Computed values

Crystal, Symmetry, System, Method, Remark, Result
CaW₂O₆, "P1, no. 1", -, r2SCAN+U, "metallic, and in good metals electrons carry most of the heat", bulk over shear modulus 1.88; longitudinal sound speed 6.16 km/s; transverse sound speed 3.43 km/s; mean sound speed 3.82 km/s; Debye temperature 489 K; minimum lattice thermal conductivity 1.3 W/(m K)
BaSnO₃, "P4/mmm, no. 123", "indium on the tin site, biaxial ε_∥ = -3% on (001), 25% In", PBEsol0, doubtful, net spin moment of the cell 0.001 μB; largest spin moment on one atom 0.000 μB
Y2AuC, P63/mmc, -, DFT-HSE06, -, computed band gap 0.00 eV
Ti₆AlGe, "P-6m2, no. 187", -, DFT-r2SCAN, -, bulk modulus 128 GPa
Mg₅Pt₄Au, "P4/mmm, no. 123", "(101)-oriented surface, MgPt-terminated, with MgPt and MgAu beneath", DFT-r2SCAN, -, outer atoms move out from slab middle (Mg) -0.04 Å; outer atoms move out from slab middle (Pt) -0.25 Å
PtVS₂, "R-3m, no. 166", -, DFT-r2SCAN, -, absorption of a small sphere in water (400 to 700 nm) 18 μm²/μm³; absorption of a small sphere in water (700 to 1350 nm) 5.0 μm²/μm³
amorphous Sn29In28Zr25Ga18 oxide, -, -, r2SCAN+rVV10, a learned potential made the glass; this method failed its lab check; its conductivities tend to be low, Allen-Feldman thermal conductivity (100 K) 0.453 W/(m K); Allen-Feldman thermal conductivity (150 K) 0.618 W/(m K); Allen-Feldman thermal conductivity (200 K) 0.735 W/(m K); Allen-Feldman thermal conductivity (250 K) 0.817 W/(m K); Allen-Feldman thermal conductivity (400 K) 0.945 W/(m K); Allen-Feldman thermal conductivity (500 K) 0.984 W/(m K)
Ag₅F, "Cm, no. 8", -, DFT-r2SCAN, -, volume 16.4 Å³ per atom
Ir(111)/RuO₂(100), -, -, r2SCAN+rVV10, -, work of separation 2.07 J/m²; work of adhesion (at most twice the metal's surface energy) 2.07 J/m²; contact angle 107 degrees; spacing 1.91 Å
cubic BaF₂, -, "sodium on the barium site, defect formation energy minimized over growth conditions", r2SCAN with HSE06 band edges, further charges may be stable, formation energy with Fermi level at valence band top (charge -1) 3.65 eV
Sr₂Zn₃Al₄Si, "P-4m2, no. 115", -, DFT-HSE06, -, computed band gap 0.00 eV
CdMnIn₂Cl₆, "R-3, no. 148", -, r2SCAN+U+rVV10 shifted to the HSE06 gap, -, refractive index at long wavelengths 2.03; electronic permittivity 4.14; refractive index at 589 nm 2.11; birefringence at long wavelengths 0.020; birefringence at 589 nm 0.020; Abbe number 20
Sr₃Ir₇Zn₂, "R-3m, no. 166", -, DFT-r2SCAN, -, elastic constant (C11) 238 GPa; elastic constant (C12) 140 GPa; elastic constant (C13) 110 GPa; elastic constant (C33) 256 GPa; elastic constant (C44) 55.4 GPa
La₅NSe₄, "I4/m, no. 87", -, DFT-r2SCAN, -, shear modulus 39 GPa; Young's modulus 100 GPa
Na3AlP2, Ibam, -, DFT-r2SCAN, -, electron Frohlich coupling 1.72; electron polaron binding 47 meV; electron polaron mass 0.69 m_e; mean longitudinal polar phonon 27 meV
SiO2, I41/amd, +0.5% uniaxial strain along [100], non-SCC DFTB (tight binding), -, "energy relative to the unstrained cell 0.166 meV/atom; uniaxial stress, positive in tension 0.561 GPa"
W₂GaC, "P6₃/mmc, no. 194", under 6 GPa, DFT-r2SCAN, without LO-TO splitting, top optical phonon 653 cm⁻¹
Ta₂NiPt, "P4mm, no. 99", -, DFT-r2SCAN, -, "electrons per atom (filled shells, Ta 5d) 4.0; band centre from the Fermi level (filled shells, Ta 5d) -2.89 eV; electrons per atom (filled shells, Ni 3d) 8.8; band centre from the Fermi level (filled shells, Ni 3d) -2.12 eV; electrons per atom (filled shells, Pt 5d) 8.8; band centre from the Fermi level (filled shells, Pt 5d) -4.26 eV"
cubic Co(100) on a cubic GaP(100) substrate, -, -, r2SCAN+rVV10, -, shortest distance across 2.23 Å; interface dipole -1.67 eV
Er2O2(CN2), P-3m1, at 300 K, DFT-r2SCAN, -, lattice thermal conductivity within one 100 nm grain (a) 7.5 W/(m K); lattice thermal conductivity within one 100 nm grain (b) 7.5 W/(m K); lattice thermal conductivity within one 100 nm grain (c) 3.8 W/(m K)
La₃Cu₂Al₇, "R-3m, no. 166", -, DFT-r2SCAN, -, plasma frequency 3.48 eV; rms Fermi velocity 4.40 ×10⁵ m/s; resistivity times mean free path 20.5 ×10⁻¹⁶ Ω m²; lowest plasma frequency 3.09 eV; highest plasma frequency 3.66 eV; resistivity times mean free path along best axis 18.4 ×10⁻¹⁶ Ω m²
Sr₂MgSnO₅, "Cmc2₁, no. 36", -, DFT-r2SCAN, -, bulk over shear modulus 1.42; longitudinal sound speed 5.03 km/s; transverse sound speed 3.03 km/s; mean sound speed 3.36 km/s; Debye temperature 417 K; minimum lattice thermal conductivity 1.1 W/(m K)
AgMnTe2, P21/m, -, r2SCAN+SOC, -, magnetic anisotropy constant 1.99 MJ/m³; magnetic anisotropy energy 1.3 meV per magnetic atom; magnetic anisotropy field 11 T; magnetic hardness parameter 3.53; bound on the energy product 40 kJ/m³; spin magnetisation 0.45 T
Bi₂S₆O₂₁, "P-1, no. 2", "nitrogen on the oxygen site, Wyckoff site 2i, x = 0.26, y = 0.72, z = 0.44", DFT-HSE06, -, transition level above valence band (+1/0) 0.85 eV; transition level below conduction band (+1/0) 5.15 eV; transition level above valence band (0/-1) 1.95 eV; transition level below conduction band (0/-1) 4.05 eV
Sr₆Ca₆SnSi₅, "P-6, no. 174", "(0001) plane strained biaxially by +1.5%, remaining dimensions unchanged", DFT-HSE06, -, computed band gap 0.36 eV
In₃Ga₄P₇, "R3m, no. 160", "aluminum on the gallium site (site 4 of 4), site fraction 1/12", DFT-r2SCAN, -, lattice constant a 3.990 Å; lattice constant c 68.78 Å; mean distance from the doped site to its 4 nearest neighbours 2.403 Å; change in volume per atom 0.050 %
amorphous Si82Al18 oxynitride with 67% N, -, -, r2SCAN+rVV10, a learned potential made the glass; this method failed its lab check; its conductivities tend to be low, Allen-Feldman thermal conductivity (100 K) 0.493 W/(m K); Allen-Feldman thermal conductivity (150 K) 0.797 W/(m K); Allen-Feldman thermal conductivity (200 K) 1.03 W/(m K); Allen-Feldman thermal conductivity (250 K) 1.21 W/(m K); Allen-Feldman thermal conductivity (400 K) 1.51 W/(m K); Allen-Feldman thermal conductivity (500 K) 1.62 W/(m K)
Cs₂SnI₂Cl₄, "I4/mmm, no. 139", -, DFT-HSE06, -, computed least direct gap 2.18 eV; computed band gap with spin-orbit coupling 1.94 eV; computed least direct gap with spin-orbit coupling 1.94 eV
Ag₂Ga₂Se₃S, "C2, no. 5", "gallium vacancy, defect formation energy minimized over growth conditions", r2SCAN with HSE06 band edges, -, formation energy with Fermi level in mid gap 1.94 eV
a-Si₀.₆₅B₀.₂₆Al₀.₀₉O₁.₈₂, -, -, r2SCAN+rVV10, a learned potential made the glass, density 2.133 g/cm³; Young's modulus 56.355 GPa; mean coordination of the cations 3.744; mean bond length 1.580 Å; formation energy -2.859 eV/atom
Cs2SrCaAs2, P-4m2, -, r2SCAN+rVV10, -, mean electron mass 0.31 electron masses
MgPt2, Pnma, -, DFT-r2SCAN, -, states at the Fermi level 0.43 per eV per atom